Calculated properties

Formula & Symmetry & Functional & Energy above the convex hull [meV atom⁻¹] & Cohesive energy Ec [eV/atom] & ρ [g/cm³] \\
\hline
C16H12F5NO2 & P21 & r2SCAN+rVV10 & 332 & 5.03 & 1.65 \\